Measurements on CdF2 (Fm-3m) find a bulk modulus of 106 GPa. Calculations on fluorite CdF₂ (space group Fm3̄m) with r2SCAN+D3 yield a bulk modulus of 116 GPa.

With r2SCANh, we obtain for CuMg₂₃Mo₇ReN₃₂ (space group Cm) a computed band gap with spin-orbit coupling of 2.55 eV.

Calculations on V₅O₄(BO₃)₂ (space group P2₁2₁2) with r2SCAN+U yield a mean electron mass of 7.20 m_e.

With r²SCAN, we obtain for Mn₃STe₂ (space group Imm2) (remark: not the ground state) a computed band gap of 0.53 eV.

With r2SCAN+SOC, we obtain for holes in the valence band of weberite-type Na₂ZnAlF₇ a Seebeck coefficient at 600 K (doping 1e+18 per cm³) of 745 μV/K, a Seebeck coefficient at 600 K (doping 1e+19 per cm³) of 546 μV/K, a Seebeck coefficient at 600 K (doping 1e+20 per cm³) of 349 μV/K and a Seebeck coefficient at 600 K (doping 1e+21 per cm³) of 155 μV/K.

With HSE, we obtain for sulfur at a substitutional site adjacent to tellurium at a substitutional site (S(Si)–Te(Si)) in diamond cubic Si (space group Fd3̄m) a binding energy (positive if they attract) (S_Si(+1) + Te_Si(+1) → S_Si–Te_Si(+2)) of 1.87 eV, a binding energy (positive if they attract) (S_Si(0) + Te_Si(+1) → S_Si–Te_Si(+1)) of 1.97 eV and a binding energy (positive if they attract) (S_Si(0) + Te_Si(0) → S_Si–Te_Si(0)) of 1.94 eV.

With r²SCAN, we obtain for the ordered K₀.₇₅Na₀.₂₅AgNO₃F(031) surface (space group Pm) (remark: may be polar) a surface energy of 0.25 J/m2.

Calculations on InSnF₃ (space group Cm) with r2SCAN+rVV10 and r2SCAN yield a strongest Raman line of 69 cm-1, a strongest Raman line percent of area of 40, a strongest Raman line efficiency of 1800 ×10⁻⁹ per cm per sr, a total Raman efficiency of 4400 ×10⁻⁹ per cm per sr and a mean electronic permittivity of 4.31.